Simulation summary

Ga₄Zn₂Y₃ [C2/m] by r2SCAN => atomic volume 20.2 A^3/atom